Computed values

According to GGA-PBEsol, LuGeSi in Cmcm has a mass per unit volume of 8.225 g/cm³, a mean nearest-neighbor separation of 2.647 Å, an a of 3.918 Å, a lattice parameter b of 15.15 Å, a c-axis lattice parameter of 3.752 Å and a ⟨d⟩ from the Lu site to its 10 NNs of 2.915 Å.
At the r²SCAN level, KScMo2O8 in P-3m1 shows a mass per unit volume of 3.22 g/cm³, an energy relative to competing phases of -12 meV atom⁻¹ and a cohesive energy per atom of 5.82 eV/atom. When KScMo2O8 (P-3m1) is measured, the density is 3.22 g/cm³ (directly measured density).
At the r²SCAN level, MnIn4 in Im-3m shows a mass per unit volume of 7.05 g/cm³, a cohesive energy per atom of 2.61 eV/atom and a density of states at the Fermi level of 0.38 per eV per atom.
According to r2SCAN+rVV10, NbZnAl2 in P4/mmm has a mass per unit volume of 5.79 g/cm³, a cohesive energy per atom of 4.32 eV/atom and a density of states at the Fermi level of 0.365 per eV per atom.
At the r2SCAN+U+rVV10 level, Li4Ni9O11 in R-3m shows a mass per unit volume of 5.79 g/cm³ and an energy relative to competing phases of 30 meV atom⁻¹.
At the GGA-PBEsol level, ordered Si2.5Ge0.5P4 in Cc shows a mass per unit volume of 2.716 g/cm³, a mean nearest-neighbor separation of 2.249 Å, an a of 9.623 Å, a lattice parameter b of 16.74 Å, a c-axis lattice parameter of 6.998 Å and a conventional unit cell angle β of 90.62 degrees.
According to r²SCAN, Hf2Ga2N in P1 has a mass per unit volume of 11.20 g/cm³, an energy relative to competing phases of 73 meV atom⁻¹, a cohesive energy per atom of 5.63 eV/atom and a density of states at the Fermi level of 0.30 per eV per atom.
According to r²SCAN, K3Se2S in P-62m has a mass per unit volume of 2.56 g/cm³, an energy relative to competing phases of 0 meV atom⁻¹ and a cohesive energy per atom of 2.88 eV/atom.